| Crystal | Space group | Method | Remark | Net moment per formula unit [μB] |
|---|---|---|---|---|
| monoclinic Al₃VO₆ | #3 | DFT (r2SCAN) | - | 0.00 |
| tetragonal Ni₅Cu | #123 | hybrid DFT (HSE06) | doubtful: the cells may be in different spin or electronic states, so their differences needn't come from the stated change | 3.78 |
| Ni4(PO4)3 | I-42d | r2SCAN+U | - | 7.00 |
| orthorhombic AgTaSe₃ | #63 | DFT (r2SCAN) | - | 0.00 |